When Li2KF3 (Immm, orthorhombic) is calculated with PBEsol, the lowest optical phonon at the zone centre (negative if imaginary) is 125.9 cm⁻¹, the mean electronic relative permittivity is 2.075 and the long-wavelength refractive index (mean over directions) is 1.440.
We ran r²SCAN on MgGa2TiO6 (R3) (on the lattice of MgAl2TiO6) (remark: without LO-TO splitting) and found that its highest zone-center phonon frequency is 766 cm⁻¹.
When BaGeB2S6 (P1) (at 300 K) is calculated with r²SCAN, the frequency below which heat is carried (50%) is 40 cm-1 and the frequency below which heat is carried (90%) is 147 cm-1.
We ran r2SCAN+U with independent particles and r2SCAN+U's gap, at 589 nm on copper metavanadate (CuV2O6) (P-1, triclinic) and found that its birefringence at 589 nm, if that lies below the direct gap is 0.361 and its refractive index at 589 nm, if that lies below the direct gap is 2.62.
We ran r²SCAN on Ga2ZnAuSr (I-4m2, tetragonal) and found that its absorption of a small sphere in water (400 to 700 nm) is 23 μm²/μm³ and its absorption of a small sphere in water (700 to 1350 nm) is 5.7 μm²/μm³.
When In4NP3 (R3m) is calculated with GFN1-xTB (tight binding), the lowest optical phonon at the zone centre (negative if imaginary) is 35.56 cm⁻¹.
When Br at the Se position in CsAs2Se3 (Pnma, orthorhombic) (4c site (0.09, 0.25, 0.59)) is calculated with r2SCAN+rVV10 with HSE06 band edges, the emission width at 300 K (hole capture at charge 0) is 0.35 eV.
When the (321) surface of A15 V3Pt (Pm-3n) is calculated with r²SCAN, the surface energy is 2.79 J/m².